According to LDA, trigonal CsKSbH (No. 156) has a unit cell volume of 130.4 Å³ and a number of formula units Z of 1. At the Stillinger-Weber (force field) level, rhombohedral Cd$_2$Zn$_2$S$_3$Te (No. 160) shows a unit cell volume (hexagonal axes) of 577.1 Å³ and a number of formula units Z of 3. At the PBE level, cubic nickel arsenic sulfide (No. 198) shows a unit cell volume of 185.5 Å³ and a number of atoms in the cell of 12. According to r²SCAN, monoclinic Ta$_2$CoNiSi$_4$ (No. 6) has a unit cell volume (Z = 1) of 103.5 Å³. At the r²SCAN level, tetragonal CsBrF (No. 139) shows a unit cell volume (12 atoms) of 370.4 Å³ and a volume per atom of 30.87 Å³. According to r²SCAN, Sc3BeB3S (P3m1) has a unit cell volume of 100.1 Å³, a number of atoms in the cell of 8 and a volume per atom of 12.51 Å³. According to r2SCAN+rVV10, hexagonal CsRbSc$_2$Br$_6$ (No. 187) has a unit cell volume of 315.5 Å³, a number of formula units Z of 1 and a volume per atom of 31.55 Å³. At the r²SCAN level, monoclinic CoTiVS$_4$ (No. 8) shows a unit cell volume of 229.6 Å³ and a number of atoms in the cell of 14. According to r²SCAN, Ca2Au (Cmce) has a unit cell volume of 408.4 Å³, a number of atoms in the cell of 12 and a volume per atom of 34.03 Å³. At the rMS-RPBEl level, Pt6IrFe (I4/mmm) shows a unit cell volume (Z = 2) of 232.8 Å³. At the r²SCAN level, rhombohedral VTiC (No. 160) shows a unit cell volume (hexagonal axes) of 107.9 Å³ and a number of formula units Z of 3. According to HSE06, rhombohedral ScAuF$_6$ (No. 148) has a unit cell volume (hexagonal axes) of 384.5 Å³ and a number of atoms in the cell of 24. According to r2SCAN+rVV10, rhombohedral BaAgTeF (No. 166) has a unit cell volume (hexagonal axes, 24 atoms) of 637.7 Å³ and a volume per atom of 26.57 Å³. According to LDA, trigonal SnGe (No. 164) has a unit cell volume of 110.9 Å³ and a number of formula units Z of 2. According to optB86b-vdW, rhombohedral Ti$_2$AsTe$_2$ (No. 166) has a unit cell volume (hexagonal axes) of 339.0 Å³ and a number of formula units Z of 3. At the optB88-vdW level, cubic Li$_8$S$_3$O (No. 221) shows a unit cell volume (Z = 1) of 166.6 Å³.